Simulation summary

crystal & space group & theory & density of electronic states at εF [per eV per atom] \\
\hline
Ba2SiS & Cmcm & r²SCAN+rVV10 & 0.21 \\
PdRh2Ge2 & P4/mbm & DFT (r2SCAN) & 0.38 \\